Cs2CaMgAg2S4 (C222) / DFT-r2SCAN / unit-cell volume (Z = 2): 589.8 Å³
MgCdZnTe3 (P6_3mc, No. 186) / PET-OMAD-S (machine-learned potential) / unit-cell volume (12 atoms): 381.9 Å³ / volume per atom: 31.83 Å³
TiFeO3 (Amm2, No. 38) / HSEsol / unit-cell volume (10 atoms): 114.8 Å³ / volume per atom: 11.48 Å³
Ba2TiSnO6 (Pmm2) / SevenNet-l3i5 (machine-learned potential) / unit-cell volume: 140.4 Å³ / number of formula units Z: 1 / volume per atom: 14.04 Å³
Cs2UI6 (P-3m1, No. 164) / DFT-r2SCAN / unit-cell volume: 432.3 Å³ / number of atoms in the cell: 9
CsBr2 (C2/m) / DFT-PBEsol / unit-cell volume: 535.0 Å³ / number of formula units Z: 4
ScAlInTe4 (Imma, No. 74) / DFT-PBEsol / unit-cell volume (28 atoms): 850.3 Å³
Cd3Mg3Se5Te (P3m1) / DFT-PBEsol / unit-cell volume: 338.6 Å³ / number of formula units Z: 1
cuprous chromite (Cmcm, No. 63) / MACE-MPA-0+D3(BJ) (machine-learned potential) (remark: doubtful) / unit-cell volume (Z = 4): 179.8 Å³ / volume per atom: 11.24 Å³
Cs2AgMnS4 (Fddd, No. 70) / r2SCAN+rVV10 / unit-cell volume: 1874 Å³ / number of atoms in the cell: 64 / volume per atom: 29.28 Å³
ScWAs3 (Cm, No. 8) / r2SCAN+rVV10 / unit-cell volume (150 atoms): 2756 Å³
ZrZn3 (P63/mmc) / DFT-PBEsol / unit-cell volume (8 atoms): 125.6 Å³ / volume per atom: 15.71 Å³
Zr4O4TeS3 (R3, No. 146) / MACE-MPA-0 (machine-learned potential) / unit-cell volume (hexagonal axes): 585.4 Å³ / number of formula units Z: 3
T′-lanthanum cuprate (I4/mmm, No. 139) / PET-OMat-S (machine-learned potential) / unit-cell volume: 203.9 Å³ / number of atoms in the cell: 14 / volume per atom: 14.57 Å³
C14H14Cl2HgN2O (P-1, No. 2) / rVV10 / unit-cell volume: 743.0 Å³ / number of atoms in the cell: 68
Ba2BiFeO5 (Cmc2_1, No. 36) / r2SCAN+U / unit-cell volume: 628.6 Å³ / number of formula units Z: 4